Simulation summary

Within DFT (r2SCAN), Cu3Ag2Au2 intermetallic (C2/m, no. 12) is found to have an electrons per atom (filled shells, Cu 3d) of 9.8, a band centre from the Fermi level (filled shells, Cu 3d) of -2.56 eV, an electrons per atom (filled shells, Ag 4d) of 9.9, a band centre from the Fermi level (filled shells, Ag 4d) of -4.90 eV, an electrons per atom (filled shells, Au 5d) of 9.8 and a band centre from the Fermi level (filled shells, Au 5d) of -4.76 eV.
Within DFT (r2SCAN), a (100)-oriented surface of titanium indium nitride (Ti3InN) (Cmmm, no. 65) (terminated by Ti over N) is found to have a work function of 3.81 eV.
Within DFT (r2SCAN), ScMg2Zn3 intermetallic (P-3m1, no. 164) (remark: metallic, and in good metals electrons carry most of the heat) is found to have a bulk over shear modulus of 1.76, a longitudinal sound speed of 5.06 km/s, a transverse sound speed of 2.87 km/s, a mean sound speed of 3.19 km/s, a Debye temperature of 367 K and a minimum lattice thermal conductivity of 0.89 W/(m K).
Within DFT (PBEsol), Co3NiMn4 intermetallic (Im-3m, no. 229) is found to have a density of states within about 0.2 eV of the Fermi level of 0.853 states/eV per atom, a spin polarisation near the Fermi level of 54.31 % and a largest spin moment on one atom of 2.964 μB.
Within DFT (r2SCAN), barium copper cobalt selenide (BaCu2CoSe4) (Ama2, no. 40) is found to have a states at the Fermi level per eV per atom of its element (Ba 5d) of 0.079, a states at the Fermi level per eV per atom of its element (Cu 3d) of 0.52, a states at the Fermi level per eV per atom of its element (Co 3d) of 0.94 and a states at the Fermi level per eV per atom of its element (Se 4p) of 0.65.
Within DFT-LDA, the (100) surface of RbAu2PSe4 (I222) (12.8 Å film) is found to have a surface ionization energy of 4.61 eV.
Within hybrid DFT (HSE06), aluminum chromium vanadium selenide (AlCr3VSe8) (R3m, no. 160) is found to have a computed least direct gap of 0.42 eV.
cerium hafnium oxide (CeHf3O8) (P-1, no. 2) (at T = 300 K) was studied in DFT (r2SCAN), where its frequency below which heat is carried (50%) equals 60 cm-1 and its frequency below which heat is carried (90%) equals 301 cm-1.